- tetragonal Ba$_{2}$CrSbSO$_{5}$ [I4mm]: DFT-HSE06 (remark: another spin order may be lower) magnetic moment per formula unit 3.0 μB